First-principles data

Q: What does HSE06+D3 give for In2AgAsTe2 (I-4m2)?
A: The magnetic moment is 0.00 μB/formula unit.

Task: estimate the rev-vdW-DF2 result for CuS2 (copper disulfide) (R3m).
Answer: total magnetic moment 0.00 μB per formula unit

Task: estimate the DFT (r2SCAN) result for AcZn3Cs2F12 (R-3m).
Answer: total spin moment per formula unit 1.00 μB

Task: estimate the r²SCAN+rVV10 result for Y2Ca2S5 (P4/m).
Answer: magnetic moment 0.00 μB per formula unit

Task: estimate the r²SCAN+SOC result for CrIr3 (Pm-3m).
Answer: total spin moment per formula unit 1.37 μB

Task: estimate the r²SCAN+U result for BaMoF4 (I4/mcm) (remark: the magnetic order is undecided).
Answer: net moment 4.00 μB/formula unit

Q: What does DFT (r2SCAN) give for CuSbF6 (copper(I) hexafluoroantimonate) (Ia-3)?
A: The total magnetic moment per formula unit is 0.00 μB.

Task: estimate the r²SCAN+U+rVV10 result for Rh2O3(II)-type iron(III) oxide.
Answer: magnetic moment 0.00 μB/formula unit